{"compound": "Mg2VPt9", "space_group": "P4/mmm", "method": "r2SCAN meta-GGA", "V-projected spin moment magnitude from a calculation with spin-orbit coupling [μB]": 1.04}
{"compound": "Ta2VB2", "space_group": "P4/mbm", "method": "r2SCAN meta-GGA", "D(E_F) with spin-orbit interaction [per eV per atom]": 0.29, "cohesive energy with SOC [eV atom⁻¹]": 7.23}
{"compound": "Ta2ZrWC2", "space_group": "P3m1", "system": "same cell size and shape as Ta2NbWC2", "method": "rSCAN", "density of states within about 0.2 eV of the Fermi energy [states/eV per atom]": 0.214}
{"compound": "PdCuAu14", "space_group": "P4/mmm", "method": "r2SCAN meta-GGA", "electron occupation of the 4d subshell per palladium atom": 9.5, "centre of gravity of the occupied Pd 4d states with respect to the Fermi energy [eV]": -2.28, "electron occupation of the 3d subshell per copper atom": 9.8, "centre of gravity of the occupied Cu 3d states with respect to the Fermi energy [eV]": -2.30, "electron occupation of the 5d subshell per gold atom": 9.8, "centre of gravity of the occupied Au 5d states with respect to the Fermi energy [eV]": -4.30}
{"compound": "AlSiTe", "space_group": "R-3m", "system": "Te 3d5/2 core level", "method": "HSE06 hybrid DFT", "core-level-to-VBM binding energy difference [eV]": 569.92}
{"compound": "ScSnTaO6", "space_group": "P4_2nm", "method": "r2SCAN meta-GGA", "dominant Raman mode frequency [cm^-1]": 440, "integrated intensity of the strongest Raman line as a percentage of the total": 29, "differential Raman cross section per unit volume of the strongest line [×10⁻⁹ per cm per sr]": 140, "differential Raman cross section per unit volume summed over all lines [×10⁻⁹ per cm per sr]": 490, "orientationally averaged clamped-ion permittivity": 4.53}
{"compound": "ZrRh8Sb2", "space_group": "Immm", "method": "DFT (PBEsol)", "density of states within about 0.4 eV of the Fermi energy [states/eV per atom]": 0.801}
{"compound": "Cr5P3", "space_group": "P63/mcm", "method": "r2SCAN meta-GGA", "crystallographic density D_x [g/cm3]": 6.15}
{"compound": "Li4CaBi2", "space_group": "R-3m", "method": "r2SCAN meta-GGA", "electron occupation of the 6s subshell per bismuth atom": 1.7, "centre of gravity of the occupied Bi 6s states with respect to the top of the valence band [eV]": -10.34, "electron occupation of the 6p subshell per bismuth atom": 4.9, "centre of gravity of the occupied Bi 6p states with respect to the top of the valence band [eV]": -1.77}
{"compound": "Tl4GeSe4", "space_group": "C2/c", "method": "r2SCAN+rVV10 shifted to the HSE06 gap", "refractive index at 589 nm in a direction 5° from the a axis": 3.79, "refractive index along the b axis at 589 nm": 4.14, "refractive index at 589 nm nearly normal to the ab plane": 4.27}
{"compound": "KFeMo2O8", "space_group": "P-3m1", "method": "r2SCAN+U", "crystallographic density D_x [g/cm3]": 3.48, "energy relative to the most stable decomposition products [meV per atom]": -7, "observed": "KFeMo2O8 (P-3c1): density 3.48 g/cm³ (X-ray density)"}
{"compound": "CrSb2F", "space_group": "I4/mmm", "method": "r2SCAN meta-GGA", "reflection dip wavelength λ_dip [nm]": 490, "dip reflectance [%]": 53}
{"compound": "Zn2InPN4", "space_group": "Pmn2_1", "system": "temp. 300 K", "method": "r2SCAN meta-GGA", "lattice thermal conductivity along the a axis within a single 100 nm grain [W/(m·K)]": 9.3, "lattice contribution to the thermal conductivity along b within one grain of size 100 nm [W/(m·K)]": 6.5, "κ_L ∥ c (within one 100 nm grain) [W/(m·K)]": 9.1}
{"compound": "K2SeS4", "space_group": "P21212", "method": "rev-vdW-DF2", "magnetization M [μB per atom]": 0.00}
{"compound": "Sr2Pt3AgSi4", "space_group": "P-4m2", "method": "r2SCAN meta-GGA", "D(E_F) with spin-orbit interaction [per eV per atom]": 0.39}
{"compound": "Na5GeP3", "space_group": "P2_1/c", "method": "r2SCAN meta-GGA", "average atomic basin volume of sodium from Bader analysis [Å³]": 10.3, "average atomic basin volume of germanium from Bader analysis [Å³]": 17.2, "average atomic basin volume of phosphorus from Bader analysis [Å³]": 41.3}
{"compound": "AgIn4Sn4", "space_group": "I-42m", "method": "r2SCAN meta-GGA", "unscreened plasma frequency [eV]": 6.38, "rms Fermi velocity ⟨v_F²⟩^(1/2) [×10⁵ m/s]": 9.27, "λ × ρ_0 [×10⁻¹⁶ Ω m²]": 11.9, "plasma frequency along the direction where it is lowest [eV]": 6.21, "max. plasma freq. [eV]": 6.46, "ρλ along the most favorable axis [×10⁻¹⁶ Ω m²]": 11.6}
{"compound": "BaAu2S2", "space_group": "I4_1/amd", "system": "neutral vacancy on the Au sublattice, Au-rich", "method": "r2SCAN+rVV10", "E_f [eV]": 1.41}
{"compound": "Y2In4O9", "space_group": "P-3c1", "method": "r2SCAN meta-GGA", "E_f [eV atom⁻¹]": -2.49}
{"compound": "BaSrCu3AmO7", "space_group": "Pmm2", "method": "r2SCAN meta-GGA", "D(E_F) with spin-orbit interaction [per eV per atom]": 0.36}
{"compound": "Ca2Rh", "space_group": "Fm-3m", "method": "r2SCAN meta-GGA", "minimum calcium–rhodium bond distance d_min [angstrom]": 2.98}
{"compound": "CsCoCrF6", "space_group": "C2/m", "method": "r2SCAN+U", "electron effective mass along c [m0]": 0.82}
{"compound": "α-stannous tungstate", "method": "HSE06 hybrid DFT", "computed smallest valence-to-conduction band separation at the same k-point [eV]": 1.99, "bandgap calculated with spin–orbit coupling (SOC) [eV]": 1.89, "observed": "band gap 1.7 eV (α, orthorhombic); SnWO4 (β (cubic), P213): band gap 2.7 eV (direct, approximate)"}
{"compound": "VMnNiPt", "space_group": "Pmmm", "method": "r2SCAN meta-GGA", "interband contribution to ε_2 at 3 eV": 23, "interband contribution to ε_2 at 5 eV": 6.7}